DFT results

rSCAN gives SrCaO2 [P4/mmm] (remark: doubtful: it includes the strain energy of another functional's geometry) an energy of mixing from SrO and CaO in the Fm-3m structure of 56.40 meV/atom.